First-principles data

compound	symmetry	system	method	remark	stable charge state for all Fermi levels in the gap [e]
c-In2O3	-	F(O)-F(O) complex	HSE06 hybrid DFT	shallow levels aren't counted	2
InGaZnO4	P2/m, no. 10	Sn(In)-Sn(In) complex, atomically ordered alloy	HSE06 hybrid DFT	shallow levels aren't counted	2